CrTi2 in Cmcm
functional: DFT-r2SCAN
volume of the unit cell (12 atoms): 180.7 Å³
volume per atom: 15.06 Å³

AuC2SbTi4 in P-6m2
functional: vdW-DF-cx
volume of the unit cell (8 atoms): 113.1 Å³
volume per atom: 14.13 Å³

Ga5AlSb6 in P31m
functional: DFT-PBEsol
volume of the unit cell: 343.2 Å³
number of atoms in the cell: 12

CoCu3Ni in Cm
functional: HSE12s
remark: doubtful: it relaxed to a cell whose proportions differ from the given one's by over 8%
volume of the unit cell (Z = 2): 124.8 Å³

NiTa3 in Pm-3n
functional: TM
volume of the unit cell: 129.1 Å³
number of atoms in the cell: 8

Cs2KInCl4 in Cm
functional: DFT-HSE06
volume of the unit cell (16 atoms): 629.8 Å³

CrKO4Tl in Cmcm
functional: DFT-r2SCAN
volume of the unit cell: 516.0 Å³
number of atoms in the cell: 28

Ga4Nb3O16Ta in C2
functional: PET-OMat-S+D3(BJ) (machine-learned potential)
volume of the unit cell: 523.2 Å³
number of formula units Z: 2
volume per atom: 10.90 Å³

Al4NP2As in Pm
functional: PET-MAD-S 1.6 (machine-learned potential)
volume of the unit cell: 144.5 Å³
number of formula units Z: 1

ScLa2FeO6 in R-3
functional: DFT-PBEsol
remark: not the ground state; doubtful
volume of the unit cell (hexagonal axes): 374.8 Å³
number of formula units Z: 3

Cs2Hg3Se4 in Ibam
functional: r2SCAN+rVV10
volume of the unit cell (36 atoms): 1157 Å³

Ca3MgTe8 in R-3
functional: SevenNet-0 (machine-learned potential)
volume of the unit cell (hexagonal axes, Z = 3): 1245 Å³
volume per atom: 34.60 Å³

Mg3Se7Zn4 in R3
functional: PET-OMat-S (machine-learned potential)
volume of the unit cell (hexagonal axes): 1051 Å³
number of atoms in the cell: 42

Cu2MoNi5 in I4/mmm
functional: DFT-r2SCAN
volume of the unit cell (16 atoms): 180.2 Å³

Nb2Pt2Sr in I4/mmm
functional: vdW-DF3-opt2
volume of the unit cell (Z = 2): 214.0 Å³
volume per atom: 21.40 Å³

Ca2GePd6 in P-3m1
functional: DFT-r2SCAN
volume of the unit cell: 161.1 Å³
number of atoms in the cell: 9